crystal	space group	theory	result
Te2Nb2O9	Fdd2, #43	MACE-MPA-0 (machine-learned potential)	unit cell volume 1642 Å³; number of atoms in the cell 104
CaLa2Au3Pb3	Imm2	r2SCAN	unit cell volume 517.1 Å³; number of formula units Z 2
CuScSeS	C2/m, #12	r2SCAN	unit cell volume (Z = 4) 313.4 Å³
Pd4Al3In5	P-43m	PBEsol	unit cell volume 238.3 Å³; number of formula units Z 1; volume per atom 19.86 Å³
LaNi3Si2	P63/mmc	r2SCAN	unit cell volume 184.8 Å³; number of formula units Z 2
WRu2Ge	P4/mmm, #123	PET-OMat-S (machine-learned potential)	unit cell volume (4 atoms) 57.62 Å³
InGaSe3	R3m, #160	PET-OMat-S+D3(BJ) (machine-learned potential)	unit cell volume (hexagonal axes) 380.9 Å³; number of atoms in the cell 15; volume per atom 25.39 Å³
Ba3In2P4	C2/c, #15	r2SCAN	unit cell volume 1093 Å³; number of formula units Z 4